Calculated properties

CO<sub>8</sub>Si<sub>3</sub> (C2) was studied in LDA, where its unit cell volume (Z = 2) equals 266.8 Å³. Within HSE06, Br<sub>5</sub>ITl<sub>2</sub>Zr (I4mm) is found to have a volume of the conventional unit cell of 684.3 Å³, a number of atoms in the cell of 18 and a volume per atom of 38.02 Å³. Ti2Nb3C (P-1) was studied in r²SCAN, where its conventional cell volume (72 atoms) equals 1126 Å³ and its volume per atom equals 15.64 Å³. Within LDA, Ge2Y2O5 (P-3m1) is found to have a unit cell volume (Z = 1) of 125.4 Å³ and a volume per atom of 13.93 Å³. Cl<sub>14</sub>Rb<sub>6</sub>Sn<sub>3</sub> (P3) was studied in r2SCAN+rVV10, where its cell volume V (23 atoms) equals 822.7 Å³ and its volume per atom equals 35.77 Å³. Within PET-OMat-S (machine-learned potential), GaNb<sub>6</sub>Ni (Pm-3) is found to have a conventional cell volume of 136.5 Å³ and a number of formula units Z of 1. Cd<sub>4</sub>S<sub>3</sub>Se (Pmm2) was studied in r2SCAN+D4, where its conventional cell volume equals 207.3 Å³ and its number of formula units Z equals 1. Within MACE-MPA-0 (machine-learned potential), ordered SrHf<sub>0.5</sub>Zr<sub>0.5</sub>O<sub>3</sub> (P4/mmm) is found to have a unit cell volume of 144.9 Å³, a number of atoms in the cell of 10 and a volume per atom of 14.49 Å³. CHfSiSn (P3m1) was studied in rev-vdW-DF2, where its conventional cell volume equals 75.24 Å³, its number of atoms in the cell equals 4 and its volume per atom equals 18.81 Å³. ilmenite FeTiO3 (R-3) was studied in r²SCAN, where its conventional cell volume (hexagonal axes) equals 307.8 Å³ and its number of formula units Z equals 6. CoRuSb<sub>2</sub>Ti<sub>2</sub> (R3m) was studied in BEEF-vdW, where its unit-cell volume (hexagonal axes) equals 330.9 Å³, its number of atoms in the cell equals 18 and its volume per atom equals 18.38 Å³. AlNi<sub>6</sub>Si (P4/mmm) was studied in GGA-PBEsol, where its unit-cell volume (8 atoms) equals 85.00 Å³ and its volume per atom equals 10.63 Å³. Within AM05, half-Heusler AsLiZn (F-43m) is found to have a volume of the conventional unit cell (12 atoms) of 203.6 Å³ and a volume per atom of 16.97 Å³. Au<sub>2</sub>BaEu<sub>2</sub> (R-3) was studied in PBE+U, where its volume of the conventional unit cell (hexagonal axes, 45 atoms) equals 1547 Å³. Cd<sub>2</sub>Se<sub>3</sub>Sn<sub>2</sub>Te (P4mm) was studied in GGA-PBEsol, where its unit cell volume equals 204.6 Å³ and its number of formula units Z equals 1. MgInSnBi (P4mm) was studied in SevenNet-l3i5 (machine-learned potential), where its cell volume (4 atoms) equals 109.4 Å³. O<sub>5</sub>Sr<sub>3</sub>V (I-42d) was studied in r2SCAN+U, where its volume of the unit cell equals 2056 Å³ and its number of atoms in the cell equals 144. Within HSE06+D3, CO<sub>2</sub> (Pbcn) is found to have a unit cell volume of 185.5 Å³ and a number of formula units Z of 4. Within r²SCAN, Ba<sub>6</sub>O<sub>8</sub>Zr (I4/mmm) is found to have a cell volume V of 589.5 Å³, a number of formula units Z of 2 and a volume per atom of 19.65 Å³. Within GGA-PBE, In4Ga2P3Sb3 (P3m1) is found to have a unit cell volume of 353.3 Å³, a number of formula units Z of 1 and a volume per atom of 29.44 Å³. Within MACE-MPA-0 (machine-learned potential), O<sub>6</sub>SnSrTi<sub>2</sub> (Amm2) is found to have a cell volume of 282.7 Å³, a number of formula units Z of 2 and a volume per atom of 14.13 Å³. Cu<sub>4</sub>InMg (F-43m) was studied in r²SCAN, where its cell volume (Z = 4) equals 341.0 Å³ and its volume per atom equals 14.21 Å³. Mn<sub>2</sub>Sb<sub>2</sub>Te<sub>5</sub> (P-3m1) was studied in r2SCAN+rVV10, where its unit cell volume equals 286.8 Å³ and its number of atoms in the cell equals 9. CoNi<sub>2</sub>O<sub>8</sub>P<sub>2</sub> (P2<sub>1</sub>) was studied in r2SCAN+U, where its unit-cell volume equals 282.6 Å³, its number of atoms in the cell equals 26 and its volume per atom equals 10.87 Å³. Within GGA-PBEsol, Cl<sub>6</sub>KNaPu (Cm) is found to have a cell volume of 518.7 Å³ and a number of formula units Z of 2. Within GGA-PBEsol, Mg<sub>3</sub>O<sub>8</sub>V<sub>2</sub> (R-3m) is found to have a cell volume V (hexagonal axes) of 427.5 Å³ and a number of formula units Z of 3. Within MACE-MPA-0 (machine-learned potential), CCdY<sub>3</sub> (Pm-3m) is found to have a cell volume (5 atoms) of 119.2 Å³. Al<sub>6</sub>Cu (I4/mmm) was studied in EAM (force field), where its cell volume equals 209.8 Å³ and its number of atoms in the cell equals 14. Mo<sub>5</sub>W<sub>7</sub> (C2/m) was studied in PET-OMat-S (machine-learned potential), where its unit cell volume equals 384.3 Å³, its number of atoms in the cell equals 24 and its volume per atom equals 16.01 Å³. Pb<sub>4</sub>Pd (Ccce) was studied in MS-PBEl, where its cell volume V equals 548.4 Å³ and its number of atoms in the cell equals 20. GeHf<sub>3</sub> (Pm-3m) was studied in mBEEF, where its conventional cell volume (Z = 1) equals 76.08 Å³. AgMnSc<sub>2</sub> (P4/mmm) was studied in GGA-PBEsol, where its cell volume V (Z = 1) equals 69.23 Å³.